DFT results

[PBEsol] Zr2PdAg3In2 in P-4m2: volume of the unit cell = 147.3 Å³, number of atoms in the cell = 8, volume per atom = 18.41 Å³
[MACE-MPA-0 (machine-learned potential)] trigonal HfZrAlN3 (hafnium zirconium aluminum nitride) in P3m1, no. 156: volume of the unit cell (Z = 1) = 65.93 Å³